First-principles data

crystal & space group & case & theory & remark & highest zone-center phonon [cm⁻¹] \\
\hline
PdNiRh4La2B2 & I4/mmm & +3% uniaxial strain along [001] & r²SCAN & without LO-TO splitting & 600 \\